Task: estimate the r²SCAN+rVV10 result for AuBa2At (R-3m, rhombohedral).
Answer: orbital-resolved DOS at EF for Ba 5d (eV⁻¹ per Ba atom) 0.32, orbital-resolved DOS at EF for Au 5d (eV⁻¹ per Au atom) 0.007 and orbital-resolved DOS at EF for At 6p (eV⁻¹ per At atom) 0.021